NaMg2InS4 (Cmmm) | r2SCAN | cell volume V: 306.2 Å³ | number of formula units Z: 2
KInO2 (R-3m) | r2SCAN+rVV10 | cell volume V (hexagonal axes, Z = 3): 171.5 Å³
Cu2NbO3 (P-1) | r2SCAN | conventional cell volume: 948.2 Å³ | number of atoms in the cell: 72
ZrW (Fd-3m) | r2SCAN | volume of the unit cell (Z = 48): 1925 Å³
HfZr7S4 (Cm) | r2SCAN | unit-cell volume: 486.5 Å³ | number of atoms in the cell: 24
Na3Cl (P4/mmm) | r2SCAN+rVV10 | unit cell volume: 116.0 Å³ | number of formula units Z: 1
ScHfSb (P4/nmm) | PBEsol | cell volume (6 atoms): 132.9 Å³
Ge2N2O (Cmc2_1) | HSE06 | unit cell volume (20 atoms): 277.4 Å³ | volume per atom: 13.87 Å³